{"formula": "HfS₂", "sg": "Pnma, orthorhombic", "xc": "PET-MAD-S 1.6+D3(BJ) (machine-learned potential)", "volume of the unit cell (Z = 4) [Å³]": 207.1}
{"formula": "ScInZr2C4", "sg": "Cmmm", "xc": "r2SCAN+SOC", "volume of the unit cell (16 atoms) [Å³]": 210.9}
{"formula": "IrPd", "sg": "R3̄m, rhombohedral", "xc": "PET-OMat-S (machine-learned potential)", "volume of the unit cell (hexagonal axes) [Å³]": 88.74, "number of formula units Z": 3, "volume per atom [Å³]": 14.79}
{"formula": "Ti₂TaVN₂", "sg": "P4mm, tetragonal", "xc": "PET-OMat-S (machine-learned potential)", "volume of the unit cell [Å³]": 72.58, "number of atoms in the cell": 6}